Computed values

Within G0W0 with the Bethe-Salpeter equation (from r²SCAN), rutile TiO2 is found to have a calculated G0W0+BSE optical gap of 3.17 eV, a G0W0-BSE energy of the first direct exciton of 3.17 eV and a calculated exciton binding energy included in the optical gap of 0.22 eV. Experimentally, it has a band gap of 3.0 eV (rutile). Within G0W0 with the Bethe-Salpeter equation (from r²SCAN), monoclinic Mg2AuTaO6 (P21/m) (remark: estimated for the indirect exciton, with the direct one at 2.32 eV) is found to have a calculated G0W0+BSE optical gap of 2.15 eV. Within G0W0 with the Bethe-Salpeter equation (from r²SCAN), HgTc2O8 (P-3) (remark: estimated for the indirect exciton, with the direct one at 3.19 eV) is found to have a calculated G0W0+BSE optical gap of 3.07 eV.